DFT results

Task: estimate the GGA-PBEsol result for NbCoCuAl [P4mm].
Answer: E$_f$ -0.27 eV per atom

Q: What does r²SCAN give for Nb$_2$Ni$_3$Sb$_3$ (niobium nickel antimonide) [#44]?
A: The E$_f$ is -0.34 eV per atom.

Task: estimate the r2SCAN+rVV10 result for ordered Ta$_{0.5}$Nb$_{0.5}$NCl [#11].
Answer: E$_f$ -1.46 eV per atom

Task: estimate the GGA-PBEsol result for intermetallic Sc$_4$Pt$_3$ [#123].
Answer: E$_f$ -1.01 eV per atom

Task: estimate the r²SCAN result for Li2PdH3 [Immm].
Answer: E$_f$ -0.40 eV per atom

Q: What does SevenNet-0 (machine-learned potential) give for ordered FeGe$_{0.5}$Si$_{0.5}$ [#4]?
A: The E$_f$ is -0.35 eV per atom.

Q: What does r2SCAN+rVV10 give for Ag$_3$SbTe$_3$ [#161]?
A: The E$_f$ is -0.05 eV per atom.

Task: estimate the WC result for ordered Ta$_{0.5}$Nb$_{0.5}$WO$_4$ [#35] (remark: doubtful: it includes the strain energy of another functional's geometry).
Answer: E$_f$ -2.30 eV per atom

Q: What does r2SCAN+U give for Li$_2$Ni$_3$RuO$_8$ (lithium nickel ruthenium oxide) [#2]?
A: The E$_f$ is -1.26 eV per atom.

Task: estimate the GGA-PBEsol result for intermetallic NbRuAl$_2$ [#119].
Answer: E$_f$ -0.35 eV per atom

Q: What does r2SCAN+rVV10 give for ScPS4 [C2/m]?
A: The E$_f$ is -1.08 eV per atom.

Task: estimate the LDA result for NaAs3 [R-3m].
Answer: E$_f$ 0.39 eV per atom

Task: estimate the r²SCAN result for CoV$_2$S$_4$ (cobalt vanadium sulfide) [#12].
Answer: E$_f$ -1.02 eV per atom

Task: estimate the HSE06 result for PbZnInF$_7$ (lead zinc indium fluoride) [#1].
Answer: E$_f$ -2.49 eV per atom

Q: What does r²SCAN give for intermetallic Pd$_2$CuAl$_3$ [#164]?
A: The E$_f$ is -0.69 eV per atom.

Task: estimate the RPBE result for TaWGe4 [P4/mmm].
Answer: E$_f$ -0.03 eV per atom

Q: What does r2SCAN+rVV10 give for CsSbS2 [P21/c]?
A: The E$_f$ is -0.89 eV per atom.

Q: What does r2SCAN+U give for CoHO$_2$ [#58]?
A: The E$_f$ is -1.17 eV per atom.

Task: estimate the r²SCAN result for HfTiC [R3m].
Answer: E$_f$ -0.77 eV per atom

Q: What does r²SCAN give for TlAg$_4$Te$_3$ (thallium silver telluride) [#123]?
A: The E$_f$ is -0.14 eV per atom.

Task: estimate the r²SCAN result for Zr4PtCd [P4/mmm].
Answer: E$_f$ -0.45 eV per atom

Task: estimate the r²SCAN result for K$_2$PbPdF$_6$ (potassium lead palladium fluoride) [#225].
Answer: E$_f$ -2.34 eV per atom

Experimentally, KNO3 (Pnma) has a formation enthalpy of -492.5 kJ/mol (298 K).
Q: What does r²SCAN give for KNO$_3$ [#182]?
A: The E$_f$ is -1.03 eV per atom.

Q: What does PET-OMAD-S (machine-learned potential) give for ordered In$_{0.25}$Al$_{0.75}$P [#121]?
A: The E$_f$ is -0.47 eV per atom.

Q: What does r2SCAN+rVV10 give for Cs2Rb3AgSb2 [R3m]?
A: The E$_f$ is -0.53 eV per atom.

Q: What does GGA-PBE give for C$_2$HfSi [#115]?
A: The E$_f$ is 0.02 eV per atom.

Q: What does r²SCAN give for CsScO$_2$ (cesium scandium oxide) [#194]?
A: The E$_f$ is -2.80 eV per atom.

Measurements on HfCl3 (phase not stated) find a formation enthalpy of -195 kcal/mol (298 K).
Task: estimate the PET-OMAD-S (machine-learned potential) result for HfCl$_3$ (hafnium chloride) [#12] (remark: doubtful: it includes the strain energy of another functional's geometry).
Answer: E$_f$ -1.71 eV per atom

Q: What does r²SCAN give for Rb2Os2O9 [R-3m]?
A: The E$_f$ is -1.20 eV per atom.

As measured, NaCl (phase not stated) has a formation enthalpy of -411.2 kJ/mol (standard enthalpy).
Q: What does r²SCAN give for NaCl (sodium chloride) [#221]?
A: The E$_f$ is -1.72 eV per atom.

Task: estimate the r²SCAN result for B$_2$CLu [#55].
Answer: E$_f$ -0.62 eV per atom

Q: What does GGA-PBE give for PtGe$_2$ (platinum germanide) [#205]?
A: The E$_f$ is -0.26 eV per atom.